Simulation summary

Cu2In3Ga9 [Immm] by DFT-r2SCAN -> resistivity–mean free path product along the worst axis 13.3 ×10⁻¹⁶ Ω m²
ScPd contact to silicon(111) by DFT-r2SCAN -> γ_int 0.07 J/m2
film of I4/mcm rubidium azide (001) on P4̄m2 HgCdTe₂(001) [zincblende (100)] by r²SCAN+rVV10 -> W_sep 0.29 J/m2, shortest interatomic distance across the interface 2.74 Å, interface dipole potential step ΔV -0.28 eV
film of I4̄2d silica(110) on Pm3̄m cesium auride (110) by r²SCAN+rVV10 -> W_sep 1.23 J/m2, shortest interatomic distance across the interface 2.34 Å, interface dipole potential step ΔV 3.31 eV
rhombohedral CoPdPt₂ [R3̄m, rhombohedral] by DFT-r2SCAN -> η_Q(Co) 0.00, electric field gradient V_zz at Pd -1.93 ×10²¹ V/m², η_Q(Pd) 0.00
WMo2S3Te3 [Cm], sheet, 2 layers by PET-OMat-S+D3(BJ) (machine-learned potential) -> cleavage energy 0.67 J/m2
cubic SrCaAuSb [F4̄3m, cubic] by r²SCAN+rVV10 and r²SCAN -> electron–LO-phonon coupling constant α_e 0.209, polaron binding energy for electrons 4.2 meV, electron-polaron mass m_pol 0.17 m_0, hole Fröhlich coupling constant 0.157, E_bind of the hole polaron 3.1 meV, polaron-renormalized hole effective mass 0.13 m_0
monoclinic Cd₃ZnSe₃Te [Cm, monoclinic], under 4.5 GPa by DFT-HSE06 -> lowest q = 0 optical phonon frequency ν_opt (minus sign if imaginary) 21.91 1/cm
LaₓBi₁₋ₓScO₃ (x = 0.5)–BaₓSr₁₋ₓTiO₃ (x = 0.5) heterointerface grown on Ba₀.₅Sr₀.₅TiO₃(001) by a dielectric-dependent hybrid with spin–orbit coupling -> valence-band offset (La₀.₅Bi₀.₅ScO₃ minus Ba₀.₅Sr₀.₅TiO₃) 0.686 eV, calculated bandgap of La₀.₅Bi₀.₅ScO₃ 3.780 eV, calculated bandgap of Ba₀.₅Sr₀.₅TiO₃ 3.286 eV
monoclinic SrNi₃Cu₉ [C2/m, monoclinic] by DFT-r2SCAN -> 3d-projected electron count per Ni site in the occupied bands 9.0, centroid of the occupied Ni 3d PDOS (E_F = 0) -1.57 eV, 3d-projected electron count per Cu site in the occupied bands 9.8, centroid of the occupied Cu 3d PDOS (E_F = 0) -2.96 eV
rhombohedral Ti₂NiAl₃ [R3̄m, rhombohedral] by DFT-PBEsol -> average DOS within approximately ±0.2 eV of the Fermi level 1.080 states/eV per atom, shear modulus (VRH average) 96.12 GPa, Hill-averaged Young's modulus 233.7 GPa, elastic stiffness coefficient c11 264.3 GPa, elastic stiffness coefficient c12 58.36 GPa, elastic stiffness coefficient c13 79.50 GPa
monoclinic AgGe₂Te₃ [C2/c, monoclinic], (010) biaxial strain, ε_∥ = +2%, ε_⊥ = 0 by DFT (LDA) -> average DOS within approximately ±0.4 eV of the Fermi level 0.480 states/eV per atom
hexagonal Ba₂Mg₂CuP₃ [P6₃/mmc, hexagonal] by DFT-r2SCAN (remark: without LO-TO splitting) -> highest phonon wavenumber at q = 0 (without LO–TO splitting) 369 1/cm
monoclinic Rb₂Cd₂SSe₂(1 1 0) [C2/m, monoclinic], 4.1 Å thick layer by AM05 -> surface ionization potential (IP) 4.16 eV
monoclinic Cu₂CdSnSe₃S [Cm, monoclinic], positive charge carriers (holes) by r²SCAN with spin–orbit coupling (remark: The undoped crystal's own electrons and holes change the coefficient by 10 μV/K or more up to 10¹⁹ per cm³ at 300 K, up to 10²⁰ at 600 K and up to 10²⁰ at 900 K, and the second set's often at heavier doping and lower temperature too. Those values, of which some even have their sign reversed, hang on the gap, and on giving electrons and holes the same relaxation time. r2SCAN usually makes a gap too narrow. HSE06 gives these bands a gap of 0.71 eV) -> Seebeck coefficient (1e+18 cm⁻³ doping, 300 K) -49 uV/K, Seebeck coefficient (1e+19 cm⁻³ doping, 300 K) 274 uV/K, Seebeck coefficient (1e+20 cm⁻³ doping, 300 K) 186 uV/K, Seebeck coefficient (1e+21 cm⁻³ doping, 300 K) 67 uV/K
L12 Pt₃Ag [Pm3̄m, cubic], +0.8% isotropic strain within the (001) plane by DFT (LDA) (remark: doubtful) -> average DOS within approximately ±0.2 eV of the Fermi level 0.892 states/eV per atom